First-principles data

YPd5P (No. 123) was studied in r2SCAN, where its plasma energy equals 3.28 eV, its RMS Fermi velocity equals 4.60 ×10⁵ m/s, its ρ0λ product equals 24.1 ×10⁻¹⁶ Ω m², its smallest principal plasma frequency equals 3.16 eV, its plasma frequency along the direction where it is highest equals 3.52 eV and its electrical resistivity times electron mean free path (ρ·λ) for transport along the best axis equals 23.8 ×10⁻¹⁶ Ω m².
TaNb4C4 (No. 87) was studied in r2SCAN, where its plasma energy equals 4.00 eV, its RMS Fermi velocity equals 4.70 ×10⁵ m/s, its ρ0λ product equals 15.4 ×10⁻¹⁶ Ω m², its smallest principal plasma frequency equals 3.82 eV, its plasma frequency along the direction where it is highest equals 4.34 eV and its electrical resistivity times electron mean free path (ρ·λ) for transport along the best axis equals 13.0 ×10⁻¹⁶ Ω m².
Within r2SCAN+rVV10, La3RhSb (No. 62) is found to have a plasma energy of 1.67 eV, an RMS Fermi velocity of 1.99 ×10⁵ m/s, a ρ0λ product of 37.2 ×10⁻¹⁶ Ω m², a smallest principal plasma frequency of 1.45 eV, a plasma frequency along the direction where it is highest of 1.96 eV and an electrical resistivity times electron mean free path (ρ·λ) for transport along the best axis of 27.0 ×10⁻¹⁶ Ω m².
Within r2SCAN+rVV10, Sr8PdBi5 (I-4) is found to have a plasma energy of 1.19 eV, an RMS Fermi velocity of 1.66 ×10⁵ m/s, a ρ0λ product of 65.0 ×10⁻¹⁶ Ω m², a smallest principal plasma frequency of 1.03 eV, a plasma frequency along the direction where it is highest of 1.26 eV and an electrical resistivity times electron mean free path (ρ·λ) for transport along the best axis of 60.9 ×10⁻¹⁶ Ω m².
Nd4MgIr (No. 216) was studied in r2SCAN, where its plasma energy equals 1.72 eV, its RMS Fermi velocity equals 2.05 ×10⁵ m/s and its ρ0λ product equals 37.1 ×10⁻¹⁶ Ω m².
Within r2SCAN, Fe3Ni4 (No. 71) is found to have a plasma energy of 6.57 eV, an RMS Fermi velocity of 5.01 ×10⁵ m/s, a ρ0λ product of 7.60 ×10⁻¹⁶ Ω m², a smallest principal plasma frequency of 5.97 eV, a plasma frequency along the direction where it is highest of 7.39 eV and an electrical resistivity times electron mean free path (ρ·λ) for transport along the best axis of 5.18 ×10⁻¹⁶ Ω m².
Within r2SCAN+rVV10, Sn3Bi2Sb6 (R-3m) is found to have a plasma energy of 2.85 eV, an RMS Fermi velocity of 6.93 ×10⁵ m/s, a ρ0λ product of 46.3 ×10⁻¹⁶ Ω m², a smallest principal plasma frequency of 2.52 eV, a plasma frequency along the direction where it is highest of 3.00 eV and an electrical resistivity times electron mean free path (ρ·λ) for transport along the best axis of 43.4 ×10⁻¹⁶ Ω m².
Within r2SCAN, Y2ScAl (No. 123) is found to have a plasma energy of 2.28 eV, an RMS Fermi velocity of 2.57 ×10⁵ m/s, a ρ0λ product of 26.9 ×10⁻¹⁶ Ω m², a smallest principal plasma frequency of 1.64 eV, a plasma frequency along the direction where it is highest of 2.54 eV and an electrical resistivity times electron mean free path (ρ·λ) for transport along the best axis of 22.5 ×10⁻¹⁶ Ω m².